With DFT-r2SCAN, we obtain for skutterudite Co2Ge3Te3 (R-3) an elastic constant (C15) of 0.7 GPa.

Calculations on Zr4VNi4P4 (I4/m) with DFT-r2SCAN yield an elastic constant (C11) of 302 GPa, an elastic constant (C12) of 112 GPa, an elastic constant (C13) of 137 GPa, an elastic constant (C33) of 311 GPa, an elastic constant (C44) of 120 GPa and an elastic constant (C66) of 96.7 GPa.

Calculations on Ca₂NiSi₂ (C2/m, No. 12) with DFT-r2SCAN yield an elastic constant (C11) of 98.0 GPa, an elastic constant (C12) of 48.8 GPa, an elastic constant (C13) of 36.1 GPa, an elastic constant (C22) of 101 GPa, an elastic constant (C23) of 54.9 GPa and an elastic constant (C33) of 123 GPa.

With DFT-r2SCAN, we obtain for Au (gold) (I4/mmm, No. 139) (remark: elastically unstable) an elastic constant (C11) of 141 GPa, an elastic constant (C12) of 143 GPa, an elastic constant (C13) of 145 GPa, an elastic constant (C33) of 214 GPa, an elastic constant (C44) of 30.6 GPa and an elastic constant (C66) of 57.4 GPa.

Calculations on Rb2Sr2(CO3)3 (I213) with DFT-r2SCAN yield an elastic constant (C11) of 89.4 GPa, an elastic constant (C12) of 24.8 GPa and an elastic constant (C44) of 14.9 GPa.

With DFT-r2SCAN, we obtain for FeCo₄Pt₃ (Immm, No. 71) an elastic constant (C44) of 126 GPa, an elastic constant (C55) of 117 GPa and an elastic constant (C66) of 131 GPa.

With DFT-r2SCAN, we obtain for CaY₂Cu₂Al₇ (R3̄m, No. 166) an elastic constant (C11) of 168 GPa, an elastic constant (C12) of 37.7 GPa, an elastic constant (C13) of 49.1 GPa, an elastic constant (C33) of 178 GPa, an elastic constant (C44) of 70.6 GPa and an elastic constant (C14) of -3.4 GPa.

Calculations on La₆As₂P₃Te (C2/m, No. 12) with r2SCAN+rVV10 yield an elastic constant (C44) of 71.2 GPa, an elastic constant (C55) of 37.4 GPa, an elastic constant (C66) of 33.0 GPa, an elastic constant (C15) of 17.6 GPa, an elastic constant (C25) of -9.5 GPa and an elastic constant (C35) of -8.1 GPa.

With DFT-r2SCAN, we obtain for KHg2-type SrAl₂ an elastic constant (C44) of 38.1 GPa, an elastic constant (C55) of 49.9 GPa and an elastic constant (C66) of 38.4 GPa.

With DFT-r2SCAN, we obtain for CoNiPd₂As₂ (Ibam, No. 72) an elastic constant (C11) of 195 GPa, an elastic constant (C12) of 139 GPa, an elastic constant (C13) of 147 GPa, an elastic constant (C22) of 280 GPa, an elastic constant (C23) of 138 GPa and an elastic constant (C33) of 191 GPa.

Calculations on HfZrBiSb (P6̄m2, No. 187) with r2SCAN+rVV10 yield an elastic constant (C11) of 132 GPa, an elastic constant (C12) of 76.0 GPa, an elastic constant (C13) of 83.2 GPa, an elastic constant (C33) of 143 GPa and an elastic constant (C44) of 93.6 GPa.

Calculations on La9CSb5O4 (P4/n) with r2SCAN+rVV10 yield an elastic constant (C11) of 132 GPa, an elastic constant (C12) of 49.2 GPa, an elastic constant (C13) of 31.4 GPa, an elastic constant (C33) of 120 GPa, an elastic constant (C44) of 24.0 GPa and an elastic constant (C66) of 34.7 GPa.

Calculations on YAgOS (Pcca, No. 54) with DFT-r2SCAN yield an elastic constant (C11) of 155 GPa, an elastic constant (C12) of 50.5 GPa, an elastic constant (C13) of 53.0 GPa, an elastic constant (C22) of 125 GPa, an elastic constant (C23) of 38.1 GPa and an elastic constant (C33) of 183 GPa.

Calculations on Sr₂MgGa₂As₄ (C2/m, No. 12) with DFT-r2SCAN yield an elastic constant (C46) of 2.5 GPa.

Calculations on C₁₆H₂₆N₂O₇ (P1, No. 1) with r2SCAN+rVV10 yield an elastic constant (C11) of 59.0 GPa, an elastic constant (C12) of 10.0 GPa, an elastic constant (C13) of 7.2 GPa, an elastic constant (C22) of 22.3 GPa, an elastic constant (C23) of 8.2 GPa and an elastic constant (C33) of 26.4 GPa.

With DFT-r2SCAN, we obtain for Li3SrMnN3 (R-3) an elastic constant (C15) of -2.1 GPa.

Calculations on La₅Ti₄O₁₅ (P2₁/c, No. 14) with r2SCAN+U yield an elastic constant (C44) of 49.9 GPa, an elastic constant (C55) of 55.0 GPa, an elastic constant (C66) of 82.0 GPa, an elastic constant (C15) of 6.3 GPa, an elastic constant (C25) of 7.1 GPa and an elastic constant (C35) of 5.3 GPa.

With DFT-r2SCAN, we obtain for Zn₂Ga₅Al₄ (P1̄, No. 2) an elastic constant (C24) of -0.3 GPa, an elastic constant (C25) of 1.8 GPa, an elastic constant (C26) of -1.4 GPa, an elastic constant (C34) of -1.4 GPa, an elastic constant (C35) of 0.8 GPa and an elastic constant (C36) of -1.4 GPa.

With DFT-r2SCAN, we obtain for CrGa₂Sb₂ (Ibam, No. 72) an elastic constant (C11) of 166 GPa, an elastic constant (C12) of 40.8 GPa, an elastic constant (C13) of 24.5 GPa, an elastic constant (C22) of 165 GPa, an elastic constant (C23) of 23.5 GPa and an elastic constant (C33) of 180 GPa.

With DFT-r2SCAN, we obtain for YPt₂ZnAl (I4̄m2, No. 119) an elastic constant (C11) of 146 GPa, an elastic constant (C12) of 113 GPa, an elastic constant (C13) of 125 GPa, an elastic constant (C33) of 200 GPa, an elastic constant (C44) of 39.3 GPa and an elastic constant (C66) of 42.3 GPa.

With DFT-r2SCAN, we obtain for CaBiO₃ (R3, No. 146) an elastic constant (C11) of 195 GPa, an elastic constant (C12) of 105 GPa, an elastic constant (C13) of 62.9 GPa, an elastic constant (C33) of 127 GPa, an elastic constant (C44) of 50.3 GPa and an elastic constant (C14) of 0.6 GPa.

Calculations on NiInTiSe3 (P21/m) with DFT-r2SCAN yield an elastic constant (C46) of 5.2 GPa.

With r2SCAN+rVV10, we obtain for HgCdTe₂ (Pnma, No. 62) an elastic constant (C11) of 26.6 GPa, an elastic constant (C12) of 10.3 GPa, an elastic constant (C13) of 20.0 GPa, an elastic constant (C22) of 42.7 GPa, an elastic constant (C23) of 12.9 GPa and an elastic constant (C33) of 34.9 GPa.

With DFT-r2SCAN, we obtain for La₂CrO₂Se₂ (P1̄, No. 2) an elastic constant (C45) of -3.0 GPa, an elastic constant (C46) of 6.2 GPa and an elastic constant (C56) of 0.0 GPa.